Q: What does r2SCAN, of the electrons alone, at long wavelengths give for Sr3As8P6 (space group P21/c)?
A: The birefringence magnitude is 0.228 and the refractive index is 3.060.

Task: estimate the r2SCAN, of the electrons alone, at long wavelengths result for La2O2(C4O4) (space group C2/m).
Answer: birefringence magnitude 0.296 and refractive index 1.944

Q: What does r2SCAN, of the electrons alone, at long wavelengths give for TlI3 (space group C2/m)?
A: The birefringence magnitude is 2.294 and the refractive index is 3.025.

Q: What does r2SCAN, of the electrons alone, at long wavelengths give for Li2Si5O11 (space group Aem2)?
A: The birefringence magnitude is 0.011 and the refractive index is 1.535.

Q: What does r2SCAN, of the electrons alone, at long wavelengths give for Ba2AcN2Cl (space group Cm)?
A: The birefringence magnitude is 0.222 and the refractive index is 2.383.

Q: What does r2SCAN, of the electrons alone, at long wavelengths give for Te6O11Cl2 (space group P21)?
A: The birefringence magnitude is 0.188 and the refractive index is 2.144.

Q: What does r2SCAN, of the electrons alone, at long wavelengths give for Mg4As2Se (space group R-3m)?
A: The birefringence magnitude is 0.074 and the refractive index is 2.778.

Q: What does r2SCAN, of the electrons alone, at long wavelengths give for Cs3LiAg2Te3 (space group Amm2)?
A: The birefringence magnitude is 0.434 and the refractive index is 2.278.